Crystal & Space group & Theory & Remark & Result \\
\hline
LiTlO2 & I41/amd & r2SCAN meta-GGA & - & volume of the unit cell 191.0 Å³; number of atoms in the cell 16 \\
SnPb5S4Se2 & P-3m1, no. 164 & HISS & - & cell volume V (12 atoms) 322.9 Å³; volume per atom 26.91 Å³ \\
ferroelectric lithium niobate & - & GGA-PBEsol & - & unit cell volume (hexagonal axes, Z = 6) 315.2 Å³; volume per atom 10.51 Å³ \\
SnZn4Sb & P4/mmm, no. 123 & GGA-PBEsol & - & conventional cell volume 126.5 Å³; number of atoms in the cell 6; volume per atom 21.09 Å³ \\
Li3H3I2ClBr3 & Cm, no. 8 & MACE-MPA-0+D3(BJ) (machine-learned potential) & - & unit cell volume 592.0 Å³; number of atoms in the cell 24 \\
Hg2Pb3S5 & I4/mmm, no. 139 & DFT-LDA & - & unit cell volume (20 atoms) 454.0 Å³; volume per atom 22.70 Å³ \\
Bi2Cu2Ba & P4/nmm, no. 129 & HISS & - & conventional cell volume 257.0 Å³; number of atoms in the cell 10 \\
MoWSTe3 & Pm, no. 6 & rev-vdW-DF2 & - & conventional cell volume 143.4 Å³; number of formula units Z 1 \\
Pb2TiNbO6 & Pmm2 & MACE-MPA-0 (machine-learned potential) & - & cell volume (Z = 1) 136.8 Å³ \\
Al2Nb3ZrC2 & P3m1, no. 156 & r2SCAN+rVV10 & - & unit cell volume 120.8 Å³; number of formula units Z 1 \\
Ti2AuC & P4/nmm & DFT-LDA & - & volume of the unit cell (Z = 2) 104.8 Å³ \\
HgTm2 & I4/mmm, no. 139 & r2SCAN+rVV10 & - & cell volume (6 atoms) 155.7 Å³; volume per atom 25.95 Å³ \\
ZrHfGe2O8 & I-4, no. 82 & GGA-PBEsol & - & cell volume 247.2 Å³; number of formula units Z 2 \\
SnMn3Nb2 & P6_3/mmc, no. 194 & GGA-PBEsol & - & conventional cell volume 174.2 Å³; number of formula units Z 2 \\
TlNaSSe & I2_12_12_1, no. 24 & MACE-MPA-0 (machine-learned potential) & doubtful: it relaxed to a cell whose proportions differ from the given one's by over 8% & unit-cell volume 502.4 Å³; number of atoms in the cell 16; volume per atom 31.40 Å³ \\
VNb2Ti3N6 & Amm2, no. 38 & rev-vdW-DF2 & - & unit cell volume (Z = 2) 233.5 Å³; volume per atom 9.729 Å³ \\